Crystal & Space group & Theory & Remark & Result \\
\hline
PrScO3 & Pnma & BEEF-vdW & - & unit cell volume (20 atoms) 269.4 Å³ \\
Cu & Fm-3m & DFT (LDA) & - & volume of the conventional unit cell 43.43 Å³; number of atoms in the cell 4 \\
orthorhombic AgMgTe$_2$ & #38 & r2SCAN+rVV10 & - & cell volume (Z = 2) 210.9 Å³ \\
tetragonal Cs$_2$HgMnCl$_6$ & #139 & DFT-HSE06 & - & volume of the conventional unit cell 595.4 Å³; number of formula units Z 2 \\
tetragonal Nb$_6$MoCr & #139 & SevenNet-0 (machine-learned potential) & - & volume of the unit cell (16 atoms) 276.5 Å³ \\
cubic Ag & #229 & SevenNet-l3i5 (machine-learned potential) & - & conventional cell volume 36.33 Å³; number of atoms in the cell 2 \\
tetragonal Nb$_2$GaSb$_3$ & #115 & PET-OMAD-S (machine-learned potential) & - & cell volume (Z = 1) 119.8 Å³; volume per atom 19.97 Å³ \\
Mg2MnGaN4 & Pmn21 & DFT-r2SCAN & - & unit cell volume 186.7 Å³; number of formula units Z 2; volume per atom 11.67 Å³ \\
trigonal Y$_3$InGa$_2$N$_6$ & #156 & DFT-r2SCAN & - & unit cell volume (Z = 1) 185.9 Å³ \\
orthorhombic FeGaB & #47 & DFT-r2SCAN & - & unit cell volume 135.2 Å³; number of formula units Z 4 \\
monoclinic AlNbO4 & C2/m & PET-MAD-S 1.6 (machine-learned potential) & - & volume of the conventional unit cell (Z = 4) 282.3 Å³ \\
cubic CsCo$_4$As$_{12}$ & #204 & DFT-r2SCAN & - & volume of the unit cell (Z = 2) 588.9 Å³ \\
AlB5Sb6 & Amm2 & optB88-vdW & doubtful: it relaxed to a cell whose proportions differ from the given one's by over 8% & unit-cell volume 619.5 Å³; number of formula units Z 2 \\
tetragonal ScHfCu$_2$ & #139 & PET-OMat-S (machine-learned potential) & - & volume of the unit cell 136.1 Å³; number of formula units Z 2; volume per atom 17.01 Å³ \\
hexagonal Lu$_5$Ge$_3$ & #193 & PET-MAD (a learned potential that was trained on r2SCAN), at its own relaxed structure and not DFT's & - & cell volume V 363.5 Å³; number of formula units Z 2 \\
rhombohedral BaZn(CO$_3$)$_2$ & #166 & DFT-r2SCAN & - & unit-cell volume (hexagonal axes, 30 atoms) 367.2 Å³ \\
CdI2-type MgCl$_2$ & - & DFT (LDA) & - & unit-cell volume 62.47 Å³; number of formula units Z 1 \\
trigonal In$_2$BAs$_3$ & #156 & PET-OMat-S (machine-learned potential) & - & volume of the conventional unit cell 145.7 Å³; number of formula units Z 1 \\
monoclinic CsHBr$_4$ & #8 & DFT-r2SCAN & - & unit cell volume (Z = 2) 404.4 Å³ \\
orthorhombic GaAlBSb$_3$ & #44 & DFT (LDA) & - & unit cell volume 291.5 Å³; number of formula units Z 2; volume per atom 24.29 Å³ \\
A-type Sc$_2$O$_3$ & - & LAK & - & conventional cell volume (5 atoms) 56.80 Å³ \\
tetragonal MgIr$_4$Ga$_3$ & #123 & DFT-r2SCAN & - & volume of the conventional unit cell (Z = 1) 111.2 Å³ \\
cubic Mg$_2$Ge & - & HISS & - & unit-cell volume 258.2 Å³; number of formula units Z 4 \\
VAu5Ag2 & I4/mmm & DFT-PBEsol & - & unit cell volume (16 atoms) 264.9 Å³; volume per atom 16.56 Å³ \\
orthorhombic CdSn$_5$O$_6$ & #35 & DFT (LDA) & - & cell volume V 390.8 Å³; number of formula units Z 2 \\
rhombohedral PdF$_3$ & #167 & MACE-MPA-0 (machine-learned potential) & - & conventional cell volume (hexagonal axes) 350.5 Å³; number of formula units Z 6; volume per atom 14.60 Å³ \\
monoclinic ordered TaAs$_{0.25}$P$_{0.75}$ & #8 & DFT-r2SCAN & - & conventional cell volume 258.5 Å³; number of atoms in the cell 16; volume per atom 16.15 Å³ \\
tetragonal Rb$_2$NiO$_2$ & #139 & DFT-r2SCAN & - & unit cell volume 225.9 Å³; number of atoms in the cell 10 \\
monoclinic Hf$_2$Zr$_4$C$_3$N$_3$ & #12 & SevenNet-0 (machine-learned potential) & - & unit-cell volume (24 atoms) 301.1 Å³ \\
tetragonal VPdGa$_2$ & #123 & r2SCAN-L & - & unit-cell volume 57.21 Å³; number of formula units Z 1; volume per atom 14.30 Å³ \\
Au3Al2GaSe6 & Cm & PET-OMat-S (machine-learned potential) & - & unit cell volume (Z = 2) 639.1 Å³; volume per atom 26.63 Å³ \\
monoclinic Rb$_2$ZrSe$_3$ & #15 & r2SCAN+rVV10 & - & unit cell volume (Z = 4) 814.8 Å³ \\